Calculated properties

C40 VGe2 (#181); r2SCAN meta-GGA; magnetic moment: 0.41 μB/formula unit
Ti4CoAg (#123); rMS-RPBEl; magnetic moment: 0.56 μB/formula unit
YMgCo2 (#51); r2SCAN meta-GGA; magnetic moment: 3.18 μB/formula unit
Mg4Zr13O30 (P-1); r2SCAN meta-GGA; magnetic moment: 0.00 μB/formula unit
CrNiP (#189); r2SCAN meta-GGA; magnetic moment: 3.04 μB/formula unit
A15 W3Si; r2SCAN meta-GGA; magnetic moment: 0.00 μB/formula unit
MgV6O15 (#8); r2SCAN meta-GGA (remark: the magnetic order is undecided); magnetic moment: 2.00 μB/formula unit
Tl2CrFI3 (#71); HSE06 hybrid DFT (remark: another spin order may be lower); magnetic moment: 4.00 μB/formula unit